{"formula": "Al2Si2O7", "sg": "No. 12", "xc": "PBEsol+D3", "cell volume (Z = 2) [Å³]": 214.1}
{"formula": "InZn2LaAs", "sg": "No. 129", "xc": "PET-OMat-S (machine-learned potential)", "cell volume V (10 atoms) [Å³]": 224.4}
{"formula": "Ge3Ga2Te6", "sg": "No. 160", "xc": "rev-vdW-DF2", "unit cell volume (hexagonal axes, Z = 3) [Å³]": 901.4}
{"formula": "VSSe", "sg": "No. 156", "xc": "PBE+D3(BJ)", "conventional cell volume (Z = 4) [Å³]": 213.5, "volume per atom [Å³]": 17.79}
{"formula": "AlZnMn2", "sg": "No. 123", "xc": "PBEsol", "unit-cell volume [Å³]": 51.00, "number of atoms in the cell": 4, "volume per atom [Å³]": 12.75}
{"formula": "AlGa2P3", "sg": "No. 119", "xc": "WC", "cell volume V [Å³]": 246.8, "number of formula units Z": 2}
{"formula": "RbTi2P3O12", "sg": "No. 167", "xc": "optB88-vdW", "conventional cell volume (hexagonal axes, Z = 6) [Å³]": 1441, "volume per atom [Å³]": 13.34}
{"formula": "Co2V2Y", "sg": "No. 139", "xc": "PBEsol", "volume of the unit cell (Z = 2) [Å³]": 150.8}
{"formula": "NbYON2", "sg": "No. 1", "xc": "r2SCAN", "cell volume [Å³]": 497.2, "number of formula units Z": 8}
{"formula": "Ti3N2", "sg": "No. 12", "xc": "r2SCAN", "cell volume (20 atoms) [Å³]": 224.8, "volume per atom [Å³]": 11.24}
{"formula": "Ir3Ca", "sg": "No. 194", "xc": "r2SCAN", "unit-cell volume (24 atoms) [Å³]": 420.5}
{"formula": "fcc Pd", "xc": "r2SCAN", "volume of the unit cell [Å³]": 60.32, "number of atoms in the cell": 4, "volume per atom [Å³]": 15.08}